First-principles data

tetragonal Li2PbGeS4 in I-42m by vdW-DF3-opt2 -> conventional cell volume (16 atoms) 330.9 Å³
HoPdGa2 in Cmcm by DFT (r2SCAN) -> unit cell volume 288.6 Å³, number of atoms in the cell 16
In3Cu5O4 in C2 by DFT (r2SCAN) -> unit cell volume 397.6 Å³, number of formula units Z 2
monoclinic SrSnP in P21/m by DFT (PBEsol) -> unit cell volume (6 atoms) 162.9 Å³
monoclinic KNa5H4F2 in C2/m by r2SCAN+rVV10 -> unit cell volume 343.4 Å³, number of formula units Z 2
orthorhombic Lu(SeO3)Cl in Pnma by DFT (r2SCAN) -> cell volume V (Z = 4) 426.5 Å³
tetragonal KCu2S2 in I4/mmm by rev-vdW-DF2 -> unit cell volume 189.2 Å³, number of atoms in the cell 10, volume per atom 18.92 Å³
rhombohedral NiMn2V3(PO4)6 in R3 by r2SCAN+U -> unit cell volume (hexagonal axes) 1302 Å³, number of formula units Z 3, volume per atom 12.06 Å³
trigonal Pb5SnS5Te in P3m1 by BEEF-vdW -> volume of the conventional unit cell (12 atoms) 364.2 Å³, volume per atom 30.35 Å³
tetragonal AgMoPO4F2 in I-4 by r2SCAN+rVV10 -> unit cell volume (Z = 8) 1031 Å³
L12 FePd3 by DFT (r2SCAN) -> cell volume (4 atoms) 57.51 Å³
orthorhombic Mg3S2Se in Imm2 by DFT (PBEsol) -> volume of the unit cell 284.1 Å³, number of atoms in the cell 12, volume per atom 23.68 Å³
HoCCl6 in P-31m by r2SCAN+rVV10 -> unit cell volume (16 atoms) 453.8 Å³, volume per atom 28.36 Å³
beta-magnesium arsenide by SevenNet-l3i5+D3(BJ) (machine-learned potential) -> unit-cell volume (Z = 1) 102.7 Å³
orthorhombic Er7Ni2Te2 in Imm2 by DFT (r2SCAN) -> cell volume (22 atoms) 558.1 Å³, volume per atom 25.37 Å³
tetragonal ordered HgSe0.5Te0.5 in P-4m2 by DFT (PBEsol) -> cell volume V (4 atoms) 127.1 Å³
half-Heusler HfRhAs by DFT (PBEsol) -> unit cell volume (Z = 4) 216.6 Å³
rhombohedral ordered Si2.5Ge1.5C in R3m by optPBE-vdW -> unit cell volume (hexagonal axes, 30 atoms) 515.0 Å³
rhombohedral potassium germanium trichloride in R3c by r2SCAN+rVV10 -> conventional cell volume (hexagonal axes) 858.9 Å³, number of atoms in the cell 30, volume per atom 28.63 Å³
trigonal CdSnPbCl6 in P312 by DFT-LDA -> volume of the conventional unit cell (Z = 1) 238.5 Å³
orthorhombic LaPd2Al3 in Cmcm by DFT (r2SCAN) -> volume of the unit cell 455.8 Å³, number of formula units Z 4
Zr16Cd5Ga5N8 in R3m by DFT (r2SCAN) -> cell volume (hexagonal axes) 3454 Å³, number of atoms in the cell 204
cubic Ga8P7N in Fm-3m by MACE-MPA-0 (machine-learned potential) -> cell volume V (64 atoms) 1021 Å³
orthorhombic Ba3SrCuO5 in Pmmn by DFT (r2SCAN) -> unit cell volume 360.2 Å³, number of formula units Z 2
cubic Na3TeF in Pm-3m by r2SCAN+D3(BJ) -> unit cell volume 99.21 Å³, number of formula units Z 1, volume per atom 19.84 Å³
rhombohedral MgLa2VO6 in R-3 by DFT (PBEsol) -> cell volume V (hexagonal axes, 30 atoms) 350.3 Å³
rhombohedral Y4TeS2 in R-3m by r2SCAN+rVV10 -> unit cell volume (hexagonal axes) 530.2 Å³, number of atoms in the cell 21, volume per atom 25.25 Å³
monoclinic NaBa16Cu15O24 in Cm by r2SCANh -> conventional cell volume (Z = 2) 2370 Å³
cubic ScNi2 in Fd-3m by PET-MAD-S 1.6 (machine-learned potential) -> unit cell volume 321.6 Å³, number of formula units Z 8
cubic Be4Se3O in P-43m by DFT (r2SCAN) -> volume of the conventional unit cell (8 atoms) 112.9 Å³
monoclinic YRhGaSb3 in C2/m by r2SCAN+rVV10 -> unit cell volume 1112 Å³, number of atoms in the cell 48
orthorhombic PtNi2 in Cmcm by hybrid DFT (HSE06) -> unit-cell volume (Z = 4) 154.4 Å³